Q: What does r2SCAN give for CaNi [Pnma]?
A: The colour parameter L* is 76, the a* (CIELAB colour) is -1, the b* value is -2 and the C*$_{ab}$ is 2.

Task: estimate the r²SCAN+rVV10 result for Ti$_2$CTe$_2$ [P$\bar{3}$m1].
Answer: colour parameter L* 73, a* (CIELAB colour) -3, b* value 0.00 and C*$_{ab}$ 3

Task: estimate the r2SCAN result for La$_2$Ni$_2$In [P4/mbm].
Answer: colour parameter L* 80, a* (CIELAB colour) 0.00, b* value 1 and C*$_{ab}$ 1

Q: What does r2SCAN give for BaPd$_2$Ge$_2$ [Cmcm]?
A: The colour parameter L* is 74, the a* (CIELAB colour) is 3, the b* value is 7 and the C*$_{ab}$ is 8.

Task: estimate the r2SCAN result for MgTiRh [P4/nmm].
Answer: colour parameter L* 82, a* (CIELAB colour) 1, b* value 3 and C*$_{ab}$ 3

Task: estimate the r2SCAN result for SrNi$_2$Pt [R$\bar{3}$m].
Answer: colour parameter L* 76, a* (CIELAB colour) 3, b* value -2 and C*$_{ab}$ 4

Task: estimate the r2SCAN result for Sc$_3$Ni$_2$Al$_4$ [P$\bar{6}$].
Answer: colour parameter L* 80, a* (CIELAB colour) -2, b* value 5 and C*$_{ab}$ 5

Task: estimate the r²SCAN+rVV10 result for Y$_3$ZrSb$_4$ [Cmmm].
Answer: colour parameter L* 71, a* (CIELAB colour) -2, b* value 4 and C*$_{ab}$ 5

Q: What does r2SCAN give for TiNbCAs [P-6m2]?
A: The colour parameter L* is 76, the a* (CIELAB colour) is 3, the b* value is 0.00 and the C*$_{ab}$ is 3.

Q: What does r2SCAN give for Zr3Pd2Zn9 [Immm]?
A: The colour parameter L* is 79, the a* (CIELAB colour) is -2, the b* value is 8 and the C*$_{ab}$ is 9.

Q: What does r2SCAN give for Pd$_2$CuAl$_3$ [P$\bar{3}$m1]?
A: The colour parameter L* is 73, the a* (CIELAB colour) is -1, the b* value is -1 and the C*$_{ab}$ is 1.

Q: What does r2SCAN give for MnRhIrAl [F-43m]?
A: The colour parameter L* is 77, the a* (CIELAB colour) is -1, the b* value is 2 and the C*$_{ab}$ is 3.

Task: estimate the r2SCAN result for CaLaPd$_2$P$_2$ [P6$_3$/mmc].
Answer: colour parameter L* 66, a* (CIELAB colour) 4, b* value -4 and C*$_{ab}$ 5

Task: estimate the r2SCAN result for AlB2-type CrB$_2$.
Answer: colour parameter L* 77, a* (CIELAB colour) 2, b* value 4 and C*$_{ab}$ 5

Task: estimate the r2SCAN result for Zr$_4$C$_2$Bi [R$\bar{3}$m].
Answer: colour parameter L* 73, a* (CIELAB colour) 6, b* value 11 and C*$_{ab}$ 12

Q: What does r2SCAN give for SrCaPdPt [Amm2]?
A: The colour parameter L* is 73, the a* (CIELAB colour) is 1, the b* value is -1 and the C*$_{ab}$ is 2.

Q: What does r2SCAN give for Pt$_6$CuGa [Fm$\bar{3}$m]?
A: The colour parameter L* is 84, the a* (CIELAB colour) is -4, the b* value is 2 and the C*$_{ab}$ is 5.

Q: What does r2SCAN give for ZrCu$_2$Cd [Fm$\bar{3}$m]?
A: The colour parameter L* is 69, the a* (CIELAB colour) is 5, the b* value is -5 and the C*$_{ab}$ is 7.

Q: What does r2SCAN give for Ba$_2$Ni$_2$Ge$_2$N [C2/m]?
A: The colour parameter L* is 73, the a* (CIELAB colour) is 2, the b* value is 5 and the C*$_{ab}$ is 5.

Q: What does r2SCAN give for SrNi$_9$P$_5$ [P6$_3$/mmc]?
A: The colour parameter L* is 77, the a* (CIELAB colour) is 0.00, the b* value is 5 and the C*$_{ab}$ is 5.

Task: estimate the r2SCAN result for Ni$_2$Rh$_2$GeSi [P4mm].
Answer: colour parameter L* 74, a* (CIELAB colour) 1, b* value 3 and C*$_{ab}$ 3

Task: estimate the r2SCAN result for LaNi$_6$Si$_4$ [P$\bar{6}$m2].
Answer: colour parameter L* 75, a* (CIELAB colour) 1, b* value 8 and C*$_{ab}$ 8

Q: What does r²SCAN+rVV10 give for antiperovskite Ba3SnO [Pm-3m]?
A: The colour parameter L* is 69, the a* (CIELAB colour) is -2, the b* value is 8 and the C*$_{ab}$ is 8.

Task: estimate the r2SCAN result for La$_3$MgN$_3$ [P4/mmm].
Answer: colour parameter L* 56, a* (CIELAB colour) 1, b* value 7 and C*$_{ab}$ 7